Calculated properties

According to DFT-r2SCAN, Ti3BPb (Pm-3m, no. 221) (on the lattice of Sc3BPb) has a calculated bandgap energy of 0.00 eV.
At the r2SCAN+SOC level, ThRh2Si2 (I4/mmm) shows a calculated bandgap energy of 0.00 eV.